r2SCAN+U gives Sn5W8O22 in P6_3/m an elastic tensor component C11 of 123 GPa, an elastic tensor component C12 of 46.1 GPa, an elastic tensor component C13 of 34.4 GPa, an elastic tensor component C33 of 196 GPa and an elastic tensor component C44 of 33.1 GPa.